Computed values

formula  symmetry  theory  relative contribution of polar optical phonons to electron scattering in the pure crystal at 900 K [%]  AMSET n-type PF_best/PF_worst at 900 K and the optimal doping for the best axis  maximum n-type power factor along the best axis at 900 K (AMSET) [μW/(cm K²)]  n-type electrical conductivity from AMSET at a carrier density of 10¹⁹ cm⁻³ and T = 900 K [S/cm]  μ_e (n = 10¹⁹ cm⁻³, 900 K, AMSET) [cm²/(V s)]
Y2ScN3  P-3m1  AMSET without the carriers' screening of phonons (r2SCAN's bands fitted to HSE06's, with spin-orbit coupling)  98  1.1  22.3  60  38